First-principles data

compound, symmetry, system, theory, result
BiF₇Tl₂, Cm, -, r²SCAN, magnetization M 0.00 μB/atom
Cd₂STe, P4̄m2, (001)-plane biaxial strain: +1.5%, PBE, strain energy per atom 2.014 meV per atom; mean in-plane stress (negative in compression) 0.626 GPa
Ga₃InP₄, P4̄m2, -, PBEsol, lowest zone-center optical phonon frequency (negative if imaginary) 67.49 cm-1; mean phonon thermal conductivity κ_ph at a temperature of 300 K 43.28 W/(m·K); lattice thermal conductivity perpendicular to the c axis at room temperature 48.40 W/(m·K); lattice thermal conductivity parallel to c (300 K) 33.05 W/(m·K); direction-averaged lattice contribution to the thermal conductivity at room temperature with every element isotopically pure 45.46 W/(m·K)
Fe5Pt3Ni4, Pm, -2.4% biaxial strain in the (001) plane, MACE-MPA-0 (machine-learned potential), strain energy per atom 16.25 meV per atom; mean in-plane stress (negative in compression) -8.659 GPa
Cl₃CsV, P6₃/mmc, "u: 4.6, double counting: following, kelvin: 600", "PBEsol+DMFT at 600 K with U = 4.6 eV, paramagnetic", DMFT bandgap E_g in the PM phase 2.4 eV; largest persistent on-site moment along one axis in the paramagnetic DMFT solution 2.9 Bohr magnetons; largest DMFT instantaneous local moment m_inst along the spin quantisation axis 3.01 Bohr magnetons
NbMoRu2, P4/mmm, "V substituting for Nb, 1 in 8", PBEsol, substitutional energy 0.02 eV
B₂CrMo, I4̄m2, -, r²SCAN, volume 9.4 Å3/atom
CsPt₅Tl₂W, P4/mmm, -, r²SCAN+rVV10, crystallographic density D_x 13.92 g/cm³; E_coh 5.19 eV/atom; total density of states (TDOS) at E_F 0.436 per eV per atom
Ac3AlN, Pm-3m, -, r²SCAN, crystallographic density D_x 7.96 g/cm³; E_coh 4.48 eV/atom; total density of states (TDOS) at E_F 0.407 per eV per atom
CrBO3, R-3c, -, r²SCAN, crystallographic density D_x 4.25 g/cm³; energy relative to competing phases -35 meV per atom; E_coh 6.16 eV/atom
B₂BeFe₃V₃, P6̄2m, -, PBE, rigidity modulus 159 GPa; Young's modulus (Y) 393 GPa
AlInPSb, Pmm2, "under biaxial strain of +2% in the (001) plane, other dimensions fixed", PBE, lowest zone-center optical phonon frequency (negative if imaginary) 67.89 cm-1
Ni3Pd, P-6m2, -, MACE-MPA-0 (machine-learned potential), bulk elastic modulus 194 GPa
2H-Te₂W, P6₃/mmc, "isolated sheet, 1 ML", r²SCAN, E_vac − E_CBM 3.57 eV
CrOI, Pmmn, -, PBE, volume 22.4 Å3/atom
Al₂CuPt, P3m1, -, WC, density of states within about 0.2 eV of the Fermi energy 0.350 states/eV per atom
"Si: the Si(001) surface with 6 O added, structure a5d0bf", -, -, r²SCAN, E − E_initial -1.32 eV
C₄HfZr₃, P4/mmm, -, PET-MAD-S 1.6 (machine-learned potential), volume 13.0 Å3/atom
F₂I₄Mo, I4/mmm, -, r²SCAN, width of the transparency window above the lowest plasmon 0.00 eV; width of the hyperbolic energy window 0.47 eV; chroma C* 22; CIE L* 56; red–green coordinate a* -3; CIELAB b* 22
Cu₃IO, Pm3̄m, -, PBEsol, density of states within about 0.2 eV of the Fermi energy 0.314 states/eV per atom; C11 103.0 GPa; C12 104.8 GPa; C44 2.94 GPa; polycrystalline shear modulus in the Voigt-Reuss-Hill approximation 8.39 GPa; aggregate Young's modulus Y (VRH) 24.52 GPa
Si₇Sn, P4̄m2, -, PET-OMAD-S (machine-learned potential), polycrystalline shear modulus in the Voigt-Reuss-Hill approximation 39.81 GPa; aggregate Young's modulus Y (VRH) 102.2 GPa; C11 140.9 GPa; C12 38.15 GPa; C13 58.96 GPa; C33 116.6 GPa
Cu₂HoIn, Fm3̄m, -, r²SCAN, crystallographic density D_x 9.58 g/cm³; energy relative to competing phases 31 meV per atom; total density of states (TDOS) at E_F 0.32 per eV per atom
vacancy-ordered double perovskite Br₆Cs₂Hf, -, -, PBE, volume 39.4 Å3/atom
UO3, Pm-3m, -, the Bethe-Salpeter equation (on r²SCAN's bands), Bethe-Salpeter binding energy E_b of the first singlet exciton 0.363 eV; exciton singlet–triplet splitting 156.7 meV